Simulation summary

r2SCAN meta-GGA run on Ti-Ni-Ir compound Ti2NiIr (space group Fm-3m) finished: reflectance (450 nm) = 50 %, reflectance (550 nm) = 45 %, reflectance (633 nm) = 38 %, reflectance (650 nm) = 38 %
r2SCAN meta-GGA run on Y3Cu2Sn4 (space group C2/m) finished: reflectance (450 nm) = 46 %, reflectance (550 nm) = 49 %, reflectance (633 nm) = 50 %, reflectance (650 nm) = 51 %
r2SCAN meta-GGA run on Zr-Ir-Bi compound Zr6IrBi2 (space group P-62m) finished: reflectance (450 nm) = 46 %, reflectance (550 nm) = 53 %, reflectance (633 nm) = 54 %, reflectance (650 nm) = 55 %
r2SCAN meta-GGA run on Sc-Pt-Zn compound Sc5PtZn4 (space group P4/mmm) finished: reflectance (450 nm) = 42 %, reflectance (550 nm) = 47 %, reflectance (633 nm) = 49 %, reflectance (650 nm) = 50 %
r2SCAN meta-GGA run on YRuSb (space group Pnma) finished: reflectance (450 nm) = 43 %, reflectance (550 nm) = 44 %, reflectance (633 nm) = 44 %, reflectance (650 nm) = 44 %
r2SCAN meta-GGA run on La-Rh-Pd-Zn compound La2RhPdZn (space group P21/m) finished: reflectance (450 nm) = 50 %, reflectance (550 nm) = 50 %, reflectance (633 nm) = 49 %, reflectance (650 nm) = 49 %
r²SCAN+rVV10 run on LaIrBr (space group P-3m1) finished: reflectance (450 nm) = 38 %, reflectance (550 nm) = 40 %, reflectance (633 nm) = 36 %, reflectance (650 nm) = 37 %
r2SCAN meta-GGA run on Y-Co-Al compound Y2CoAl (space group P4/mmm) finished: reflectance (450 nm) = 52 %, reflectance (550 nm) = 49 %, reflectance (633 nm) = 50 %, reflectance (650 nm) = 50 %